First-principles data

crystal & space group & case & functional & remark & result \\
\hline
NbMnFe$_4$ & F$\bar{4}$3m, no. 216 & - & DFT (PBEsol) & - & plasma energy (carriers by spin, majority) 2.9 eV; states at Fermi level (carriers by spin, majority) 0.29 per eV per atom; electron phonon coupling lambda (carriers by spin, majority) 0.19; transport electron phonon coupling (carriers by spin, majority) 0.22; plasma energy (carriers by spin, minority) 2.7 eV; states at Fermi level (carriers by spin, minority) 0.44 per eV per atom \\
Nb5VMo4 & P4/mmm & - & r2SCAN meta-GGA & - & plasma frequency 5.44 eV; rms Fermi velocity 5.00 ×10⁵ m/s; resistivity times mean free path 9.22 ×10⁻¹⁶ Ω m²; lowest plasma frequency 4.23 eV; highest plasma frequency 5.95 eV; resistivity times mean free path along best axis 7.70 ×10⁻¹⁶ Ω m² \\
Pd$_2$InBi & P4/mmm, no. 123 & - & r2SCAN meta-GGA & - & wavelength (dip in reflectance) 690 nm; reflectance (dip in reflectance) 55 % \\
Hf$_2$ZrPt$_4$Sb$_4$ & I$\bar{4}$2m, no. 121 & - & r2SCAN meta-GGA & signs depend on the cell's orientation & electrons' part of the Pockels coefficient (r41) 2.77 pm/V; electrons' part of the Pockels coefficient (r63) 2.67 pm/V \\
GeTa2O6 & Cc & Ta vacancy, site 4a at 0.16 0.25 0.37 & r²SCAN with HSE06 band edges & - & transition level above valence band (+1/0) 1.26 eV; transition level below conduction band (+1/0) 2.04 eV; transition level above valence band (-3/-5) 2.23 eV; transition level below conduction band (-3/-5) 1.06 eV \\
Mo$_4$GaGeC$_2$ & P$\bar{6}$m2, no. 187 & - & PET-OMat-S (machine-learned potential) & - & bulk modulus 194 GPa \\
film of Ba$_2$Nb$_5$O$_9$ (001) on IrF$_3$ (10$\bar{1}$1) & - & - & r²SCAN+rVV10 with HSE06 band edges & this method failed a lab check: a barrier's change between two metals on one substrate & electron barrier 1.73 eV; hole barrier 1.50 eV \\
AgMg$_2$GaS$_4$(102) & I$\bar{4}$2m, no. 121 & - & the study of adsorption in HSE06 (starting from r²SCAN's structures) & - & adsorption energy of CO by HSE06 -0.43 eV \\
C$_{10}$H$_9$N & P2$_1$/c, no. 14 & - & r²SCAN+rVV10 shifted to the HSE06 gap & - & refractive index at 589 nm (along b) 1.64; refractive index at 589 nm (at 19° from a) 1.92; refractive index at 589 nm (at 23° from c) 2.24 \\
RbCoCr$_2$O$_8$ & P$\bar{1}$, no. 2 & - & r²SCAN+U & - & field gradient Vzz (Rb) -3.41 ×10²¹ V/m²; field gradient's asymmetry (Rb) 0.36; quadrupole coupling size (Rb) 11.0 MHz; highest NQR line (Rb) 5.62 MHz; field gradient Vzz (Co) -1.85 ×10²¹ V/m²; field gradient's asymmetry (Co) 0.64 \\
C$_3$H$_6$ClNO & P2$_1$/c, no. 14 & - & r²SCAN+rVV10 & - & elastic constant (C46) 1.2 GPa \\
La$_{13}$Gd$_3$O$_{24}$ & C2, no. 5 & - & r²SCAN and HSE06 & - & largest shear thickness coupling k2 0.0 %; largest clamped film e31f 0.04 C/m²; largest harvesting figure 0.01 GPa \\
TbBi & Fm-3m & holes & HSE06 hybrid DFT & - & highest power factor over relaxation time (300 K) 0.17 ×10¹⁰ W/(m K² s); highest power factor over relaxation time (600 K) 0.79 ×10¹⁰ W/(m K² s); highest power factor over relaxation time (900 K) 1.8 ×10¹⁰ W/(m K² s) \\
Ba$_4$Au$_8$SnBiAs$_6$ & I$\bar{4}$2m, no. 121 & - & PET-OMat-S (machine-learned potential) & - & formation energy -0.6 eV/atom \\
YZnInTe$_3$ & P2$_1$/m, no. 11 & - & r²SCAN+rVV10 & - & distance to the next valence band 0.18 eV \\
Sc$_2$AgS & Cmcm, no. 63 & - & r2SCAN meta-GGA & metallic, and in good metals electrons carry most of the heat & bulk over shear modulus 2.70; longitudinal sound speed 5.33 km/s; transverse sound speed 2.65 km/s; mean sound speed 2.98 km/s; Debye temperature 331 K; minimum lattice thermal conductivity 0.82 W/(m K) \\